DFT results

Calculations on AlB2-type YB2 with revPBE+D3 yield a unit cell volume (3 atoms) of 35.04 Å³.
Calculations on GaInB2N4 in R3m, #160 with PET-MAD-S 1.6 (machine-learned potential) yield a unit cell volume (hexagonal axes) of 227.9 Å³ and a number of atoms in the cell of 24.
With DFT-r2SCAN, we obtain for NbTa2Ti2CoO12 in Cmm2, #35 a unit cell volume (36 atoms) of 402.8 Å³.
Calculations on SrLiP in P-6m2, #187 with DFT-HSE06 yield a unit cell volume (Z = 1) of 66.96 Å³.
With DFT (LDA), we obtain for MoSi2-type Al2Os a unit cell volume (Z = 2) of 80.88 Å³.
With DFT-PBEsol, we obtain for C-type Lu2Si2O7 a unit cell volume (22 atoms) of 276.4 Å³ and a volume per atom of 12.56 Å³.
Calculations on ordered Mg0.5Cd0.5Te in P-4m2, #115 with DFT-r2SCAN yield a unit cell volume of 275.8 Å³ and a number of atoms in the cell of 8.
With r²SCAN+rVV10, we obtain for PtRb2Cl6 in Fm-3m, #225 a unit cell volume of 947.9 Å³ and a number of formula units Z of 4.